DFT results

Crystal, Space group, Method, Field gradient Vzz (S) [×10²¹ V/m²], Field gradient's asymmetry (S), Quadrupole coupling size (S) [MHz], Highest NQR line (S) [MHz]
ordered CuIn0.5Ga0.5S2, I-42m, DFT-r2SCAN, -7.13, 0.74, 12.0, 6.51